Co2MnSn (space group Fm-3m) | MACE-MPA-0 (a learned potential that was trained on PBE), at its own relaxed structure and not DFT's | cell volume 215.0 Å³ | number of atoms in the cell 16
In2Ga2SSe3 (space group Pm) | PBEsol+D3(BJ) | cell volume 200.1 Å³ | number of atoms in the cell 8 | volume per atom 25.02 Å³